First-principles data

With DFT (r2SCAN), we obtain for RhPdSi (F-43m) a cell volume (Z = 4) of 176.8 Å³.
Calculations on SrAuCuSi2 (I-4m2) with hybrid DFT (HSE06) yield a unit-cell volume (10 atoms) of 186.8 Å³.